First-principles data

V4InGeN2 in P-6m2 by PBEsol (remark: without LO-TO splitting) → top zone-centre optical mode 624 cm^-1
TiHf3Sc3N8 in #166 by r2SCAN → Sc-3d N(E_F) per eV per Sc atom 0.22, Hf-5d N(E_F) per eV per Hf atom 0.21, Ti-3d N(E_F) per eV per Ti atom 0.096, N-2p N(E_F) per eV per N atom 0.037